Calculated properties

r2SCAN predicts that V3MoO6 (space group R3) has a net moment of 0.00 μB/formula unit. r2SCAN predicts that orthorhombic HfNbMoGa2 (space group Cmmm) has a net moment of 0.00 μB/formula unit. LDA+U gives hexagonal LaGdCo6B4 (space group P6/mmm) (remark: another spin order may be lower) a net moment of 7.05 μB/formula unit. r2SCAN+U predicts that Ag2NiFeF7 (space group Imma) has a net moment of 3.00 μB/formula unit. r2SCAN predicts that tetragonal Zn2InAsN4 (space group I-42m) has a net moment of 0.00 μB/formula unit. HSE06 predicts that trigonal Co5Ge (space group P-3m1) has a net moment of 9.99 μB/formula unit. r2SCAN gives trigonal AgAu2 (space group P-3m1) a net moment of 0.00 μB/formula unit. rev-vdW-DF2 gives monoclinic KAuTe2 (space group C2/m) a net moment of 0.00 μB/formula unit. r2SCAN gives ScAlB4 (space group P6/mmm) a net moment of 0.00 μB/formula unit. r2SCAN predicts that orthorhombic Hf5TaFe6 (space group Cmmm) has a net moment of 0.00 μB/formula unit. r2SCAN gives AgVF6 (space group R-3) a net moment of 0.00 μB/formula unit. r2SCAN gives cubic Sb2O5 (antimony(V) oxide) (space group F-43m) a net moment of 0.00 μB/formula unit. PBEsol+SOC gives tetragonal CeCoIrGe2 (space group I-4m2) a net moment of 0.27 μB/formula unit. PBEsol gives cubic CoNiSi (space group F-43m) (remark: doubtful; another spin order may be lower) a net moment of 1.13 μB/formula unit. HSE06+D3 predicts that hexagonal BN (boron nitride) (space group P6_3/mmc) has a net moment of 0.00 μB/formula unit. LDA predicts that LaNdB8C4 (space group I4/mmm) (remark: not the ground state) has a net moment of 3.26 μB/formula unit. r2SCAN gives tetragonal Ba4Fe2S4I5 (space group I4/m) a net moment of 0.00 μB/formula unit. r2SCAN+rVV10 gives rhombohedral CsNi3Ge2Si2 (space group R-3m) a net moment of 0.00 μB/formula unit. r2SCAN+rVV10 gives trigonal Pb3I2Cl4 (space group P-3m1) a net moment of 0.00 μB/formula unit. rev-vdW-DF2 predicts that rhombohedral Bi4PoTe4Se (space group R3m) has a net moment of 0.00 μB/formula unit. r2SCAN predicts that C1b MnAuSb (remark: not the ground state) has a net moment of 4.87 μB/formula unit. PBEsol predicts that cubic HfCo3 (space group Pm-3m) has a net moment of 2.64 μB/formula unit. r2SCAN gives monoclinic CaCuGe2O6 (space group C2/c) a net moment of 1.0 μB/formula unit. vdW-DF-cx predicts that tetragonal Cu2WSe4 (copper tungsten selenide) (space group I-42m) has a net moment of 0.00 μB/formula unit. PBE predicts that orthorhombic VNbO2Se2 (space group Cmmm) has a net moment of 0.00 μB/formula unit. PBEsol predicts that orthorhombic FeNi2Zn (space group Pmmm) has a net moment of 3.49 μB/formula unit. r2SCAN predicts that triclinic SrCu3SbO5 (space group P-1) has a net moment of 0.00 μB/formula unit. r2SCAN predicts that cubic PtMn (space group Pm-3m) (remark: not the ground state) has a net moment of 4.58 μB/formula unit. r2SCAN gives monoclinic Ca2PbMoO6 (space group P2_1) a net moment of 0.00 μB/formula unit. LDA predicts that rhombohedral RbNiF6 (space group R-3m) (remark: another spin order may be lower) has a net moment of 1.00 μB/formula unit. r2SCAN predicts that Ba3IBr2F3 (space group P4/nmm) has a net moment of 0.00 μB/formula unit. HISS predicts that tetragonal Sr2Cr3As2O2 (space group I-4m2) (remark: another spin order may be lower) has a net moment of 3.40 μB/formula unit.